Crystal, Symmetry, Method, Electronic specific heat coefficient C_el/T [mJ/(mol K²)]
intermetallic IrNiCu4, "P4/mmm, No. 123", PBEsol+DMFT, 15.144